Computed values

| Formula | Symmetry | Theory | Result |
|---|---|---|---|
| triclinic V3O5 | P-1, triclinic | r²SCAN+U | 3d orbital population per V atom (occupied states) 3.0; mean energy of the filled vanadium 3d states measured from the valence band edge -3.09 eV; 2p orbital population per O atom (occupied states) 5.0; mean energy of the filled oxygen 2p states measured from the valence band edge -4.72 eV |
| orthorhombic CaAuZn2Ga | Imm2, orthorhombic | DFT-r2SCAN | 4p orbital population per Ga atom (occupied states) 3.1; gallium 4p band centre (filled states only, Fermi level at zero) -2.95 eV |
| monoclinic KBiP2S6 | P2_1, monoclinic | DFT-r2SCAN | 3p orbital population per S atom (occupied states) 4.6; mean energy of the filled sulfur 3p states measured from the valence band edge -2.03 eV |
| tetragonal YAsS | P4/nmm, tetragonal | DFT-r2SCAN | 4d orbital population per Y atom (occupied states) 1.9; 4s orbital population per As atom (occupied states) 1.7; arsenic 4s band centre (filled states only, Fermi level at zero) -10.67 eV; 4p orbital population per As atom (occupied states) 3.4; 3p orbital population per S atom (occupied states) 4.7; sulfur 3p band centre (filled states only, Fermi level at zero) -3.08 eV |
| tetragonal Cs2CuMnBr6 | P4/nmm, tetragonal | r²SCAN+U+rVV10 | 5p orbital population per Cs atom (occupied states) 6.0; mean energy of the filled cesium 5p states measured from the valence band edge -7.09 eV; 3d orbital population per Cu atom (occupied states) 9.5; mean energy of the filled copper 3d states measured from the valence band edge -2.21 eV; 3d orbital population per Mn atom (occupied states) 5.2; mean energy of the filled manganese 3d states measured from the valence band edge -3.89 eV |
| In2O(TeO3)2 | C2/c | DFT-r2SCAN | 5p orbital population per Te atom (occupied states) 1.9; mean energy of the filled tellurium 5p states measured from the valence band edge -4.34 eV; 2p orbital population per O atom (occupied states) 4.9; mean energy of the filled oxygen 2p states measured from the valence band edge -2.80 eV |
| monoclinic La2IBr5 | Pm, monoclinic | r²SCAN+rVV10 | 5d orbital population per La atom (occupied states) 1.6; 4f orbital population per La atom (occupied states) 0.2; mean energy of the filled lanthanum 4f states measured from the valence band edge -1.36 eV; 5p orbital population per I atom (occupied states) 5.3; mean energy of the filled iodine 5p states measured from the valence band edge -1.09 eV; 4p orbital population per Br atom (occupied states) 5.4 |
| monoclinic Sr5MnN5 | C2/m, monoclinic | DFT-r2SCAN | 3d orbital population per Mn atom (occupied states) 5.0; mean energy of the filled manganese 3d states measured from the valence band edge -4.62 eV; 2p orbital population per N atom (occupied states) 4.5; mean energy of the filled nitrogen 2p states measured from the valence band edge -2.82 eV |
| Cs3CeF6 | Fm-3m | r²SCAN+U | 5p orbital population per Cs atom (occupied states) 6.0; mean energy of the filled cesium 5p states measured from the valence band edge -9.97 eV; 5d orbital population per Ce atom (occupied states) 1.0; mean energy of the filled cerium 5d states measured from the valence band edge -6.04 eV; 4f orbital population per Ce atom (occupied states) 1.2; mean energy of the filled cerium 4f states measured from the valence band edge -0.53 eV |
| tetragonal WNi4Pt5 | P4/mmm, tetragonal | DFT-r2SCAN | 5d orbital population per W atom (occupied states) 4.9; tungsten 5d band centre (filled states only, Fermi level at zero) -3.47 eV; 3d orbital population per Ni atom (occupied states) 8.7; nickel 3d band centre (filled states only, Fermi level at zero) -1.99 eV; 5d orbital population per Pt atom (occupied states) 9.0; platinum 5d band centre (filled states only, Fermi level at zero) -3.93 eV |
| triclinic C5H11NO5S | P-1, triclinic | r²SCAN+rVV10 | 2p orbital population per N atom (occupied states) 3.9; mean energy of the filled nitrogen 2p states measured from the valence band edge -4.73 eV; 3p orbital population per S atom (occupied states) 1.3; mean energy of the filled sulfur 3p states measured from the valence band edge -7.13 eV |
| monoclinic Ca2NiTeO6 | P2_1/c, monoclinic | r²SCAN+U | 2p orbital population per O atom (occupied states) 5.2; mean energy of the filled oxygen 2p states measured from the valence band edge -2.24 eV |